Formula  Symmetry  Method  Result
Ti₈C₃As₂N₃  #164  r2SCAN  electrons per atom (filled shells, As 4p) 3.6; band centre from the Fermi level (filled shells, As 4p) -3.71 eV; electrons per atom (filled shells, N 2p) 4.2; band centre from the Fermi level (filled shells, N 2p) -5.33 eV
Ca₂CrZrO₆  #14  r²SCAN+U  electrons per atom (filled shells, Cr 3d) 3.9; band centre from the valence band top (filled shells, Cr 3d) -3.13 eV; electrons per atom (filled shells, Zr 4d) 1.9; band centre from the valence band top (filled shells, Zr 4d) -3.58 eV; electrons per atom (filled shells, O 2p) 5.1; band centre from the valence band top (filled shells, O 2p) -2.62 eV
Sr₂CaBr₆  #136  r²SCAN+rVV10  electrons per atom (filled shells, Br 4p) 5.8; band centre from the valence band top (filled shells, Br 4p) -1.17 eV
Tl₄LaY₃Te₈  #166  r²SCAN+rVV10  electrons per atom (filled shells, Tl 6s) 1.9; band centre from the valence band top (filled shells, Tl 6s) -5.32 eV; electrons per atom (filled shells, Tl 6p) 1.0; electrons per atom (filled shells, La 5d) 1.9; electrons per atom (filled shells, La 4f) 0.2; band centre from the valence band top (filled shells, La 4f) -1.82 eV
Zr3SnO  Cmcm  r2SCAN  electrons per atom (filled shells, Zr 4d) 3.0; band centre from the Fermi level (filled shells, Zr 4d) -2.20 eV; electrons per atom (filled shells, Sn 5s) 1.3; band centre from the Fermi level (filled shells, Sn 5s) -8.31 eV; electrons per atom (filled shells, Sn 5p) 3.0; band centre from the Fermi level (filled shells, Sn 5p) -3.10 eV
BaMgS₂  #63  r²SCAN+rVV10  electrons per atom (filled shells, Ba 5p) 6.0; band centre from the valence band top (filled shells, Ba 5p) -11.89 eV; electrons per atom (filled shells, S 3p) 5.5; band centre from the valence band top (filled shells, S 3p) -1.47 eV
Ba₂CaO₂Cl₂  #139  r2SCAN  electrons per atom (filled shells, Ba 5p) 6.0; band centre from the valence band top (filled shells, Ba 5p) -11.79 eV; electrons per atom (filled shells, O 2p) 5.4; band centre from the valence band top (filled shells, O 2p) -1.05 eV; electrons per atom (filled shells, Cl 3p) 5.8; band centre from the valence band top (filled shells, Cl 3p) -3.31 eV
Ba2Fe2AlF11  P32  r²SCAN+U  electrons per atom (filled shells, Ba 5p) 6.0; band centre from the valence band top (filled shells, Ba 5p) -11.82 eV; electrons per atom (filled shells, Fe 3d) 6.1; band centre from the valence band top (filled shells, Fe 3d) -3.32 eV; electrons per atom (filled shells, Al 3p) 0.5; band centre from the valence band top (filled shells, Al 3p) -6.53 eV